When AgZn2GaSe4 in I-42m (at T = 300 K) is calculated with r2SCAN meta-GGA, the 50% quantile of the κL-weighted phonon frequency distribution for a 100 nm grain size is 53 cm⁻¹ and the 90% quantile of the κL-weighted phonon frequency distribution for a 100 nm grain size is 109 cm⁻¹.